Calculated properties

At the BEEF-vdW level, BeCu2SiSe4 (No. 42) shows a cell volume V (Z = 4) of 660.1 Å³.